First-principles data

copper(I) phosphate (I-42m); DFT-r2SCAN; states at the Fermi level: 0.096 per eV per atom
SrSmCuS3 (Pnma); DFT-r2SCAN; elastic constant (C44): 39.9 GPa; elastic constant (C55): 24.4 GPa; elastic constant (C66): 35.4 GPa
MgTl2Cl4 (C2/m); DFT-PBEsol; energy of formation: -1.4 eV/atom
V4O3F5 (Cm); DFT-HSE06; sizes of the largest moments within atomic spheres (V): 1.89 μB; sizes of the largest moments within atomic spheres (O): 0.14 μB
I4/mmm In(101) on P-3m1 TiSe2(0001); r²SCAN+rVV10; work of separation: 0.692 J/m²; shortest distance across: 2.86 Å; contact potential: -1.62 eV
ZnPdPt2O6 (Cmmm), at 600 K; DFT-r2SCAN; lattice thermal conductivity: 8.9 W/(m K); isotopically pure lattice thermal conductivity: 9.0 W/(m K); lattice thermal conductivity in 100 nm grains: 5.8 W/(m K); lattice thermal diffusivity: 2.6 mm²/s; isochoric heat capacity: 3.40 MJ/(m³ K); heat capacity weighted anharmonic linewidth percent of frequency: 2.7
amorphous In82Si18 oxide; r²SCAN+rVV10 (remark: a learned potential made the glass); mean Born charge (In): 3.24 e; mean Born charge (O): -2.04 e; mean Born charge (Si): 3.27 e
Ra2AmSbO6 (R-3m); DFT-r2SCAN; field gradient Vzz (Ra): -0.58 ×10²¹ V/m²; field gradient's asymmetry (Ra): 0.00; field gradient Vzz (Sb): -0.32 ×10²¹ V/m²; field gradient's asymmetry (Sb): 0.00; quadrupole coupling size (Sb): 4.22 MHz; highest NQR line (Sb): 1.26 MHz